Calculated properties

crystal  symmetry  system  functional  result
NpInTl2O6  Fm-3m  -  r2SCAN  calculated electronic band gap 0.0 eV
Zn2BaRb2O4  C2/m  -  r2SCAN  electric field gradient (EFG) V_zz at rubidium nuclei 8.86 ×10²¹ V/m²; (V_xx − V_yy)/V_zz at the Rb site 0.73; absolute value of the nuclear quadrupole coupling constant of rubidium 28.6 MHz; highest Rb NQR frequency 15.5 MHz; electric field gradient (EFG) V_zz at barium nuclei 20.9 ×10²¹ V/m²; (V_xx − V_yy)/V_zz at the Ba site 0.97
ordered Pd7In0.5Ga0.5  P4/mmm  -  r2SCAN  absorption cross section per unit volume of a small sphere in water from 400 to 700 nm 18 μm²/μm³; absorption cross section per unit volume of a small sphere in water from 700 to 1350 nm 3.6 μm²/μm³
Ca6Pd2N  P21/c  -  r2SCAN  ρλ product along the least favorable axis 47.2 ×10⁻¹⁶ Ω m²; spin polarisation of the current -7 %
AlNi2P  P21/c  -  r2SCAN  stiffness matrix element C46 -8.7 GPa
AuAsO3  C2/m  T = 600 K  r2SCAN  median mean free path of heat carriers 22 nm; κ-weighted median phonon speed 3.0 km s⁻¹; median τ_ph (heat carriers) 8.5 ps
ThTiAsO  P4/nmm  -  r2SCAN  electric field gradient (EFG) V_zz at thorium nuclei -4.10 ×10²¹ V/m²; (V_xx − V_yy)/V_zz at the Th site 0.19; absolute value of the nuclear quadrupole coupling constant of thorium 308 MHz; highest Th NQR frequency 91.9 MHz; electric field gradient (EFG) V_zz at titanium nuclei 1.05 ×10²¹ V/m²; (V_xx − V_yy)/V_zz at the Ti site 0.09
cubic SrZrO3(100) covered by HgCdTe2(001) [zincblende (100)]  -  -  r2SCAN+rVV10  work of separation 0.50 J m-2; shortest interatomic distance across the interface 2.32 Å; interface dipole potential step ΔV 1.41 eV
ordered CdSiAs0.5P1.5  C2  carriers: holes  PBEsol, with HSE06's band energies  μ_p along the axis of maximum hole mobility, from full matrix elements 650 cm2/V·s; μ(m*_DOS/m_0)^(3/2) for holes 100 cm2/V·s; hole momentum relaxation time 86 fs; magnitude of the Seebeck coefficient at a hole concentration of 10¹⁸ cm⁻³ in that model 340 uV/K; acoustic-phonon contribution to the hole resistivity, to the nearest 5% 10 %; hole density-of-states effective mass (HSE06 bands) 0.41 m_e
Pd2FeSe6  C2/m  -  r2SCAN+rVV10  exfoliation energy 21.8 meV Å⁻²; exfoliation energy per atom 83 meV per atom; exfoliation energy E_exf referenced to a more stable stacking sequence 27.6 meV Å⁻²; single-layer ionisation potential 5.52 eV
NbCaRbS4  P21/m  -  HSE06  calculated minimum direct band gap 3.03 eV; calculated band gap including spin-orbit coupling 2.96 eV
RuFeSr2O6  Fm-3m  -  r2SCAN+U  electric field gradient (EFG) V_zz at strontium nuclei -0.20 ×10²¹ V/m²; (V_xx − V_yy)/V_zz at the Sr site 0.00; absolute value of the nuclear quadrupole coupling constant of strontium 1.49 MHz; highest Sr NQR frequency 0.248 MHz; electric field gradient (EFG) V_zz at iron nuclei 0.161 ×10²¹ V/m²; (V_xx − V_yy)/V_zz at the Fe site 0.00